{"compound": "h-ZrRuP", "space_group": "P-62m", "method": "r²SCAN", "unit cell volume (Z = 3) [Å³]": 137.0, "volume per atom [Å³]": 15.22}
{"compound": "ZrSi6", "space_group": "Cmcm", "method": "r²SCAN", "cell volume (140 atoms) [Å³]": 2716}
{"compound": "2H-chromium disulfide", "space_group": "P6_3/mmc", "method": "optPBE-vdW", "conventional cell volume (Z = 2) [Å³]": 102.4}
{"compound": "Hf3Pd", "space_group": "P4/mmm", "method": "r2SCAN+SOC", "unit cell volume [Å³]": 79.48, "number of atoms in the cell": 4, "volume per atom [Å³]": 19.87}
{"compound": "HfVFe", "space_group": "Amm2", "method": "r²SCAN", "cell volume V (24 atoms) [Å³]": 366.2}
{"compound": "ZnTaO3F", "space_group": "Pc", "method": "r2SCAN+rVV10", "volume of the conventional unit cell (Z = 2) [Å³]": 135.8}
{"compound": "CdNi3O4", "space_group": "Pm-3n", "method": "r²SCAN", "unit cell volume (Z = 2) [Å³]": 159.1}
{"compound": "Ca2LaAg", "space_group": "P4mm", "method": "r²SCAN", "unit cell volume [Å³]": 136.9, "number of atoms in the cell": 4}
{"compound": "BaSr4Mg4", "space_group": "I4/mmm", "method": "GGA-PBEsol", "cell volume V [Å³]": 694.0, "number of atoms in the cell": 18, "volume per atom [Å³]": 38.56}
{"compound": "SnPt2S6", "space_group": "P-3m1", "method": "PBE+D3(BJ)", "unit cell volume (9 atoms) [Å³]": 172.6}
{"compound": "PbLa7GaAl7O24", "space_group": "P1", "method": "HSEsol", "unit cell volume (80 atoms) [Å³]": 858.4}
{"compound": "Ga3Al3PAs5", "space_group": "P3m1", "method": "GFN1-xTB (tight binding)", "unit cell volume (12 atoms) [Å³]": 271.0}